| Crystal | Space group | Theory | ε(0) |
|---|---|---|---|
| GdTa7O19 | P-6c2 | r²SCAN and HSE06 | 37.9 |